Q: What does r²SCAN give for Ni2Tb2Zn (No. 71)?
A: The density is 9.16 g/cm³, the energy above competing phases is -14 meV/atom and the states at Fermi level is 0.57 per eV per atom.

Q: What does r2SCAN+rVV10 give for Mg7Sb2Sn2 (No. 166)?
A: The density is 3.82 g/cm³, the energy above competing phases is 11 meV/atom and the cohesive energy is 2.65 eV/atom.